Computed values

NaLaTe₂O₈ (space group I-4) was studied in r²SCAN shifted to the HSE06 gap, where its lowest photon energy with direct absorption coefficient α_dir ≥ 1 μm⁻¹ equals 4.35 eV, its theoretical energy difference ΔE (absorption onset minus band gap) equals 0.03 eV, its lowest photon energy with direct absorption coefficient α_dir ≥ 10 μm⁻¹ equals 4.87 eV, its optical absorption coefficient for vertical transitions at a wavelength of 589 nm equals 0.00 per μm and its photovoltaic efficiency limit of a 0.5 μm film from direct optical transitions equals 0.0 %. Holes in the valence band of RbSc(SO₄)₂ (space group P-3m1) was studied in r²SCAN with spin–orbit coupling, where its Seebeck coefficient α for a doping density of 1e+18/cm³ at 600 K equals 838 μV/K, its Seebeck coefficient α for a doping density of 1e+19/cm³ at 600 K equals 639 μV/K, its Seebeck coefficient α for a doping density of 1e+20/cm³ at 600 K equals 441 μV/K and its Seebeck coefficient α for a doping density of 1e+21/cm³ at 600 K equals 242 μV/K. Within r²SCAN, In₂PaVO₈ (space group Cmmm) is found to have an electron effective mass mn* (density of states) of 1.9 m_0, an effective conduction band density of states (300 K) of 6.6e+19 per cm³, an energy offset of the second conduction band from the first of 0.29 eV, a hole effective mass mh* of 2.3 m_0, an effective hole mass for density of states calculations of 2.9 m_0 and a VB effective density of states at 300 K of 1.2e+20 per cm³. Within MN12-SX, Sr₂Ge (space group Fm-3m) (under uniaxial strain of -0.5% in the [111] direction) is found to have a theoretical energy gap of 0.76 eV.